First-principles data

SnGeSi4N8 (I-4) / GFN1-xTB (tight binding) / unit cell volume (28 atoms) 313.7 Å³ / volume per atom 11.20 Å³
Ca3Ni4Si4 (I-43m) / r2SCAN / unit cell volume (Z = 2) 365.0 Å³
SnSiGe2O8 (C2) / MACE-MPA-0 (machine-learned potential) / volume of the conventional unit cell 406.1 Å³ / number of atoms in the cell 24 / volume per atom 16.92 Å³
Y3Co2Sn3 (C2/m) / PBEsol / volume of the unit cell (Z = 2) 344.8 Å³